Computed values

r²SCAN+rVV10 run on BiSnZn2Ba (P4/nmm) finished: elastic constant C11 = 79.4 GPa, elastic constant C12 = 43.6 GPa, elastic constant C13 = 32.7 GPa, elastic constant C33 = 84.7 GPa, elastic constant C44 = 34.6 GPa, elastic constant C66 = 23.6 GPa
Stillinger-Weber (force field) run on HgZnSeTe (P3m1), (001)-plane biaxial strain: -3% finished: lowest optical phonon frequency at Γ (imaginary shown as negative) = 29.70 1/cm